{"compound": "LiLa2AuO6", "space_group": "P21/c, #14", "system": "element: Au", "method": "a learned potential, harmonic, on a structure that the potential relaxed and DFT didn't", "upper-to-lower edge frequency ratio of the lowest phonon band gap (machine-learning potential, 1 if no gap)": 1.15, "MLIP zero-point energy E_ZPE [meV atom⁻¹]": 61.5, "harmonic lattice entropy at 298 K from ML force field phonons [J/(mol K)]": 210, "average vibrational frequency of Au from a machine-learning potential [cm^-1]": 210}
{"compound": "Li3O", "space_group": "Pmmn, #59", "method": "PET-MAD, harmonic, on a structure that the potential relaxed and DFT didn't", "upper-to-lower edge frequency ratio of the lowest phonon band gap (machine-learning potential, 1 if no gap)": 1, "MLIP zero-point energy E_ZPE [meV atom⁻¹]": 74.8, "harmonic lattice entropy at 298 K from ML force field phonons [J/(mol K)]": 60.0}